DFT results

| formula | space group | functional | remark | result |
|---|---|---|---|---|
| B12GeC2 | Cm | GGA-PBEsol | - | volume of the unit cell 240.4 Å³; number of formula units Z 2; volume per atom 8.014 Å³ |
| CsAgFe2Te4 | P2 | r2SCAN+rVV10 | - | volume of the unit cell (Z = 1) 289.4 Å³; volume per atom 36.18 Å³ |
| CdGeTeO6 | P312 | LDA | - | conventional cell volume (Z = 1) 103.5 Å³; volume per atom 11.50 Å³ |
| Ir7BeBi8O32 | P1 | r2SCANh | - | volume of the unit cell (Z = 1) 603.8 Å³ |
| NiRuHf2 | P4/mmm | LDA | - | volume of the conventional unit cell 62.30 Å³; number of formula units Z 1 |
| GeO | P4/nmm | r2SCAN+rVV10 | - | unit cell volume (4 atoms) 54.37 Å³ |
| Al2Ga3N2Sb3 | R3m | HSE | - | volume of the conventional unit cell (hexagonal axes) 641.1 Å³; number of atoms in the cell 30 |
| CaZn3O4 | R-3m | rigid-ion Morse (force field) | - | volume of the conventional unit cell (hexagonal axes, 24 atoms) 242.7 Å³ |
| Na4TlI5 | I4/m | r2SCAN+rVV10 | - | unit cell volume 699.6 Å³; number of formula units Z 2; volume per atom 34.98 Å³ |
| Hf6Li2NaB14 | R-3m | r²SCAN | - | unit cell volume (hexagonal axes) 765.2 Å³; number of formula units Z 3 |
| Mo5W | Cmmm | GGA-PBEsol | - | conventional cell volume 184.7 Å³; number of atoms in the cell 12; volume per atom 15.39 Å³ |
| Ti2SrBaO6 | Pmm2 | rigid-ion Morse (force field) | doubtful | unit cell volume 124.5 Å³; number of atoms in the cell 10; volume per atom 12.45 Å³ |